First-principles data

trigonal Nb$_{3}$TeCl$_{7}$ (P$\bar{3}$m1, #164) by r2SCAN+rVV10 → rate of change of the band gap with pressure -8.1 meV/GPa, computed hydrostatic deformation potential of the gap (dE_g/dlnV) 0.20 eV, computed volume deformation potential of the minimum direct band gap 0.20 eV, bulk modulus 25.0 GPa
Ba4TiSb4 (P42/nmc) by r2SCAN+rVV10 → rate of change of the band gap with pressure -31.2 meV/GPa, computed hydrostatic deformation potential of the gap (dE_g/dlnV) 1.06 eV, computed volume deformation potential of the minimum direct band gap 1.02 eV, bulk modulus 34.1 GPa
monoclinic barium lanthanum indium sulfide (BaLaInS$_{4}$) (P2$_{1}$/m, #11) by r2SCAN+rVV10 → rate of change of the band gap with pressure -92.7 meV/GPa, computed hydrostatic deformation potential of the gap (dE_g/dlnV) 3.41 eV, bulk modulus 36.8 GPa
orthorhombic lanthanum hafnium oxide (La$_{2}$HfO$_{5}$) (Pnma, #62) by r²SCAN → rate of change of the band gap with pressure 23.8 meV/GPa, computed hydrostatic deformation potential of the gap (dE_g/dlnV) -2.90 eV, computed volume deformation potential of the minimum direct band gap -2.81 eV, bulk modulus 122 GPa
monoclinic As$_{2}$Se$_{2}$S (C2/m, #12) by r2SCAN+rVV10 → rate of change of the band gap with pressure -152 meV/GPa, computed hydrostatic deformation potential of the gap (dE_g/dlnV) 2.60 eV, computed volume deformation potential of the minimum direct band gap 2.68 eV, bulk modulus 17.1 GPa
trigonal ordered Cd$_{0.2}$Zn$_{0.8}$Se (P3m1, #156) by r²SCAN → rate of change of the band gap with pressure 33.4 meV/GPa, computed hydrostatic deformation potential of the gap (dE_g/dlnV) -2.04 eV, computed volume deformation potential of the minimum direct band gap -2.04 eV, bulk modulus 60.9 GPa
Gd2MoO3(SeO3)3 (P-1) by r²SCAN → rate of change of the band gap with pressure -2.9 meV/GPa, computed hydrostatic deformation potential of the gap (dE_g/dlnV) 0.22 eV, computed volume deformation potential of the minimum direct band gap -0.02 eV, d(log moment)/d(log volume) 0.01, bulk modulus 76.8 GPa
rhombohedral silver scandium selenide (AgScSe$_{2}$) (R3m, #160) by r²SCAN → rate of change of the band gap with pressure -48.5 meV/GPa, computed hydrostatic deformation potential of the gap (dE_g/dlnV) 3.00 eV, computed volume deformation potential of the minimum direct band gap 2.07 eV, bulk modulus 61.9 GPa